Computed values

r2SCAN+U gives KNiH₉C₂O₁₀ (P-1, triclinic) a K0 of 39 GPa.
r²SCAN gives Al2 I3 P1 (I-42d, tetragonal) a K0 of 20 GPa.
r²SCAN gives Pt1 Sc2 Se1 (Cmcm, orthorhombic) a K0 of 101 GPa.
r²SCAN gives Au4 Ba2 Si3 Zn1 (P-4m2, tetragonal) a K0 of 81 GPa.